{"compound": "theta-Al2O3", "space_group": "C2/m", "method": "DFT (PBEsol)", "unit-cell volume [Å³]": 188.5, "number of formula units Z": 4}
{"compound": "Ga4N3P", "space_group": "P3m1", "method": "hybrid DFT (HSE06)", "unit-cell volume (8 atoms) [Å³]": 106.6, "volume per atom [Å³]": 13.32}
{"compound": "monoclinic ZnSnPb₂Se₄", "space_group": "Pm", "method": "vdW-DF", "unit-cell volume [Å³]": 278.7, "number of formula units Z": 1}
{"compound": "orthorhombic Nb₂TiSi₆", "space_group": "C222", "method": "DFT-LDA", "unit-cell volume [Å³]": 251.6, "number of formula units Z": 2}